Calculated properties

| Compound | Space group | System | Theory | Lattice thermal conductivity κ_L of an individual 100 nm crystallite along the a axis [W/(m·K)] | Intragranular κ_lat along the b axis (grain size 100 nm) [W/(m·K)] | c-axis lattice thermal conductivity of a single 100 nm grain [W/(m·K)] |
|---|---|---|---|---|---|---|
| TaMg2LaN4 | Pmn21 | temp. 300 K | r2SCAN meta-GGA | 6.4 | 2.7 | 4.4 |
| Cu2BaSiSeS3 | P1 | temp. 300 K | r2SCAN meta-GGA | 0.67 | 0.83 | 0.52 |
| PtLa2CaO6 | P21/c | temp. 300 K | r2SCAN meta-GGA | 2.5 | 2.3 | 2.4 |
| CdCrO4 | Cmcm | at 300 K | r2SCAN meta-GGA | 3.8 | 1.8 | 2.4 |